First-principles data

| Crystal | Space group | System | Method | Remark | Result |
|---|---|---|---|---|---|
| ferroelectric orthorhombic HfO2 | - | vacancy–vacancy complex (V_{Hf}–V_{O}) | DFT-HSE06 | v_Hf(-4) may not be converged; v_Hf can rearrange into a lower defect | complex binding energy ((V_{Hf}–V_{O})′′ formed from V_{Hf}′′′′ + V_{O}••, isolated defects minus complex) 3.22 eV; complex binding energy ((V_{Hf}–V_{O})′′′ formed from V_{Hf}′′′′ + V_{O}•, isolated defects minus complex) 1.82 eV |
| β-Si3N4 | - | boron–hydrogen complex (B_{Si}–H_{i}) | DFT-HSE06 | - | complex binding energy ((B_{Si}–H_{i})× formed from B_{Si}′ + H_{i}•, isolated defects minus complex) 1.20 eV; complex binding energy ((B_{Si}–H_{i})′′ formed from B_{Si}′ + H_{i}′, isolated defects minus complex) -0.38 eV |
| hexagonal La2O3 | - | aluminum–nitrogen complex (Al_{La}–N_{O}) | PBE0 | the host may rearrange around Al_La–N_O(+7); Al_La–N_O(+7) may not be converged; the host may rearrange around N_O(+7); N_O(+7) may not be converged | complex binding energy ((Al_{La}–N_{O})••••••• formed from Al_{La}× + N_{O}•••••••, isolated defects minus complex) 1.69 eV |
| monoclinic ZrO2 | - | carbon–fluorine complex (C_{O}–F_{i}) | DFT-HSE06 | C_O–F_i(+2) can rearrange into a lower defect; C_O–F_i can rearrange into a lower defect; F_i can rearrange into a lower defect | complex binding energy ((C_{O}–F_{i})•• formed from C_{O}••• + F_{i}′, isolated defects minus complex) 2.03 eV |
| InGaZnO4 | P2/m, No. 10 | tungsten–vacancy complex (W_{In}–V_{Ga}), ordered alloy phase | DFT-HSE06 | W_In–v_Ga can rearrange into a lower defect; W_In(+3) may not be converged; v_Ga(-2) can rearrange into a lower defect; v_Ga can rearrange into a lower defect | complex binding energy ((W_{In}–V_{Ga})• formed from W_{In}••• + V_{Ga}′′, isolated defects minus complex) 2.41 eV |
| 4H-SiC | P63mc, No. 186 | titanium–oxygen complex (Ti_{Si}–O_{i}) | DFT-HSE06 | - | complex binding energy ((Ti_{Si}–O_{i})• formed from Ti_{Si}× + O_{i}•, isolated defects minus complex) 0.85 eV; complex binding energy ((Ti_{Si}–O_{i})× formed from Ti_{Si}× + O_{i}×, isolated defects minus complex) 1.15 eV; complex binding energy ((Ti_{Si}–O_{i})′′ formed from Ti_{Si}× + O_{i}′′, isolated defects minus complex) 1.01 eV |
| zincblende Si0.5Ge0.5 | F-43m, No. 216 | arsenic–fluorine complex (As_{Si}–F_{i}), ordered alloy phase | DFT-HSE06 | As_Si–F_i(+2) can rearrange into a lower defect; F_i(+1) can rearrange into a lower defect; F_i can rearrange into a lower defect | complex binding energy ((As_{Si}–F_{i})•• formed from As_{Si}• + F_{i}•, isolated defects minus complex) -0.32 eV |
| rhombohedral LaAlO3 | - | strontium–vacancy complex (Sr_{La}–V_{La}) | DFT-HSE06 | - | complex binding energy ((Sr_{La}–V_{La})′′′ formed from Sr_{La}′ + V_{La}′′, isolated defects minus complex) -0.20 eV; complex binding energy ((Sr_{La}–V_{La})′′′′ formed from Sr_{La}′ + V_{La}′′′, isolated defects minus complex) -0.37 eV |
| θ-Al2O3 | C2/m | interstitial H next to interstitial H | DFT-r2SCAN | - | complex binding energy ((H_{i}–H_{i})•• formed from H_{i}• + H_{i}•, isolated defects minus complex) -0.44 eV; complex binding energy ((H_{i}–H_{i})× formed from H_{i}′ + H_{i}•, isolated defects minus complex) 1.42 eV; complex binding energy ((H_{i}–H_{i})′′ formed from H_{i}′ + H_{i}′, isolated defects minus complex) -0.10 eV |
| GaP | - | sulfur–vacancy complex (S_{P}–V_{P}) | DFT-HSE06 | the host may rearrange around S_P–v_P(0); S_P–v_P can rearrange into a lower defect; v_P can rearrange into a lower defect | complex binding energy (Fermi level in the middle of the gap, isolated defects minus complex) 0.53 eV; complex binding energy (neutral pair from neutral constituents, isolated defects minus complex) 1.84 eV |
| beta-Ga2O3 | C2/m | Cl on O's site next to N on O's site | DFT-r2SCAN | - | complex binding energy ((Cl_{O}–N_{O})•• formed from Cl_{O}• + N_{O}•, isolated defects minus complex) -0.27 eV; complex binding energy ((Cl_{O}–N_{O})• formed from Cl_{O}• + N_{O}×, isolated defects minus complex) 0.05 eV; complex binding energy ((Cl_{O}–N_{O})× formed from Cl_{O}• + N_{O}′, isolated defects minus complex) 0.68 eV |
| α-quartz SiO2 | - | carbon–sulfur complex (C_{Si}–S_{O}) | PBE0 | C_Si–S_O can rearrange into a lower defect | complex binding energy ((C_{Si}–S_{O})• formed from C_{Si}× + S_{O}•, isolated defects minus complex) 1.37 eV; complex binding energy ((C_{Si}–S_{O})× formed from C_{Si}× + S_{O}×, isolated defects minus complex) 0.91 eV |
| GaAs | - | beryllium–vacancy complex (Be_{Ga}–V_{As}) | DFT-HSE06 | v_As can rearrange into a lower defect | complex binding energy (Fermi level at the valence band maximum, isolated defects minus complex) 1.06 eV; complex binding energy (Fermi level in the middle of the gap, isolated defects minus complex) 0.56 eV; complex binding energy (neutral pair from neutral constituents, isolated defects minus complex) 1.51 eV |
| cubic BAs | - | arsenic–vacancy complex (As_{B}–V_{B}) | DFT-r2SCAN | - | complex binding energy ((As_{B}–V_{B})• formed from As_{B}•• + V_{B}′, isolated defects minus complex) 1.49 eV; complex binding energy ((As_{B}–V_{B})× formed from As_{B}• + V_{B}′, isolated defects minus complex) 1.92 eV; complex binding energy ((As_{B}–V_{B})′ formed from As_{B}• + V_{B}′′, isolated defects minus complex) 2.25 eV |
| InP | - | oxygen–hydrogen complex (O_{P}–H_{i}) | DFT-HSE06 | O_P–H_i(0) has rearranged away from the named sites | complex binding energy (Fermi level at the conduction band minimum, isolated defects minus complex) 1.64 eV; complex binding energy (neutral pair from neutral constituents, isolated defects minus complex) 1.69 eV |
| CdTe | - | arsenic–vacancy complex (As_{Te}–V_{Te}) | DFT-r2SCAN | the host may rearrange around As_Te–v_Te(-1) | complex binding energy ((As_{Te}–V_{Te})′ formed from As_{Te}′ + V_{Te}×, isolated defects minus complex) 0.17 eV |
| c-In2O3 | - | zinc–fluorine complex (Zn_{In}–F_{i}) | DFT-r2SCAN | Zn_In–F_i can rearrange into a lower defect; F_i can rearrange into a lower defect | complex binding energy ((Zn_{In}–F_{i})′ formed from Zn_{In}′ + F_{i}×, isolated defects minus complex) 0.45 eV; complex binding energy ((Zn_{In}–F_{i})′′ formed from Zn_{In}′ + F_{i}′, isolated defects minus complex) -0.28 eV |
| h-BN | - | aluminum–nitrogen complex (Al_{B}–N_{B}) | DFT-HSE06 | some electrons of Al_B–N_B(-2) may be the host's own; the host may rearrange around Al_B–N_B(-2); some electrons of Al_B(-2) may be the host's own; the host may rearrange around N_B(-1) | complex binding energy (Fermi level at the conduction band minimum, isolated defects minus complex) 0.53 eV |
| ordered Hf0.5Zr0.5O2 | Pc, No. 7 | fluorine–scandium complex (F_{O}–Sc_{Hf}), ordered alloy phase | PBE0 | - | complex binding energy ((F_{O}–Sc_{Hf})• formed from F_{O}• + Sc_{Hf}×, isolated defects minus complex) 0.23 eV; complex binding energy ((F_{O}–Sc_{Hf})× formed from F_{O}• + Sc_{Hf}′, isolated defects minus complex) 0.47 eV |
| Si | - | boron–chromium complex (B_{Si}–Cr_{i}) | DFT-HSE06 | - | complex binding energy ((B_{Si}–Cr_{i})• formed from B_{Si}′ + Cr_{i}• + h⁺, isolated defects minus complex) 0.59 eV; complex binding energy ((B_{Si}–Cr_{i})× formed from B_{Si}′ + Cr_{i}•, isolated defects minus complex) 0.51 eV |
| AlAs | - | hydrogen–hydrogen complex (H_{i}–H_{i}) | DFT-HSE06 | - | complex binding energy (Fermi level at the valence band maximum, isolated defects minus complex) -0.09 eV; complex binding energy (Fermi level in the middle of the gap, isolated defects minus complex) 1.97 eV; complex binding energy (Fermi level at the conduction band minimum, isolated defects minus complex) -0.12 eV; complex binding energy (neutral pair from neutral constituents, isolated defects minus complex) 3.11 eV |
| AlN | - | gallium–hafnium complex (Ga_{Al}–Hf_{Al}) | DFT-HSE06 | - | complex binding energy ((Ga_{Al}–Hf_{Al})• formed from Ga_{Al}× + Hf_{Al}•, isolated defects minus complex) 0.02 eV; complex binding energy ((Ga_{Al}–Hf_{Al})× formed from Ga_{Al}× + Hf_{Al}×, isolated defects minus complex) 0.01 eV; complex binding energy ((Ga_{Al}–Hf_{Al})′ formed from Ga_{Al}× + Hf_{Al}′, isolated defects minus complex) 0.42 eV |
| HfSiO4 | I41/amd, No. 141 | fluorine–phosphorus complex (F_{O}–P_{Si}) | DFT-HSE06 | some electrons of F_O–P_Si(-6) may be the host's own; F_O–P_Si(-6) may not be converged; the host may rearrange around F_O–P_Si(-6); the host may rearrange around F_O(-1); some electrons of P_Si(-5) may be the host's own; P_Si(-5) may not be converged | complex binding energy ((F_{O}–P_{Si})′′′′′′ formed from F_{O}′ + P_{Si}′′′′′, isolated defects minus complex) 1.39 eV |
| 2H-MoS2 | P63/mmc | vacancy of Mo next to a vacancy of S | DFT-HSE06 | v_Mo–v_S(-3) may not be converged | complex binding energy ((V_{Mo}–V_{S})′′′ formed from V_{Mo}′′ + V_{S}′, isolated defects minus complex) 1.57 eV |